DFT results

[r2SCAN+SOC] LuCoC2 [Amm2]: unit cell volume = 90.03 Å³, number of atoms in the cell = 8
[r²SCAN] rhombohedral F3 Li1 Ni1 [#161]: unit cell volume (hexagonal axes, 30 atoms) = 299.4 Å³
[HSE06] orthorhombic N1 Zn1 Zr2 [#63]: unit cell volume (Z = 4) = 249.9 Å³, volume per atom = 15.62 Å³
[r²SCAN] hexagonal Ba1 In1 Zn1 [#187]: unit cell volume (Z = 1) = 93.78 Å³
[r²SCAN] monoclinic F6 Rb2 S1 [#7]: unit cell volume = 333.9 Å³, number of formula units Z = 2
[r²SCAN] hexagonal C1 Mo2 Si1 [#187]: unit cell volume (Z = 1) = 49.92 Å³
[r2SCAN+D3(BJ)] orthorhombic Be1 Cd3 Se2 Te2 [#25]: unit cell volume (8 atoms) = 225.0 Å³
[r2SCAN+rVV10] tetragonal Fe1 Ge3 La1 [#107]: unit cell volume = 185.6 Å³, number of atoms in the cell = 10